Formula  Symmetry  Case  Method  Remark  Workfunction [eV]  expt.
MnCo3  Cmmm  (120) surface  r2SCAN meta-GGA  -  4.6  -
Al7Cr3Te14  P-3  (0001) surface  r2SCAN+rVV10  -  3.7  -
titanium tungsten carbide Ti3WC4  #194  (10-10)-oriented surface  r2SCAN meta-GGA  -  4.1  -
TlAgO2  R-3m  (10-11) surface, ending in half a plane of Tl over O  r2SCAN meta-GGA  -  5.0  -
palladium tin selenide PdSnSe  #198  (2 1 0)-oriented surface  r2SCAN meta-GGA  -  4.9  -
vanadium iron boride VFeB  #189  (0001)-oriented surface, outermost layer V3B, subsurface Fe3B2  r2SCAN meta-GGA  -  4.1  -
Na2Ti2Sb2O  I4/mmm  (101) surface, ending in Na over Sb  r2SCAN meta-GGA  -  3.3  -
Fe2Co7Al2B8  I-4m2  (114) surface  r2SCAN meta-GGA  -  5.0  -
(1 1 2)-oriented B2 C1 Rh2 Y1 surface  #139  outermost layer B, subsurface YRh2C  r2SCAN meta-GGA  -  4.3  -
Pd8SbSe2  C2/m  (100) surface, 7.0 Å film  HSE06 hybrid DFT  doubtful: the k-mesh, or the interpolation on it, may be too coarse  4.8  -
ThCr2Si2-type SrPd2Sb2  I4/mmm  (001) surface, ending in Sr over Sb  r2SCAN meta-GGA  -  2.1  -
hcp Cd  P63/mmc  (0001) surface, ending in Cd over Cd  r2SCAN meta-GGA  -  3.9  Cd (hcp, P63/mmc): work function = 4.2 eV
zirconium tantalum silicide Zr2Ta3Si4  #14  (0 1 0)-oriented surface, 10.2 Å film  vdW-DF3-opt1  -  3.9  -
Ba2PtZn3 intermetallic  #69  (1 1 1)-oriented surface, outermost layer 2 Zn, subsurface 2 Ba  r2SCAN meta-GGA  -  2.7  -
Ca4Cu2Te3  P-3m1  (11-28) surface  DFT (PBEsol)  -  3.4  -
GaAlO2  R-3m  (10-11) surface, ending in half a plane of Ga over O  r2SCAN meta-GGA  -  4.7  -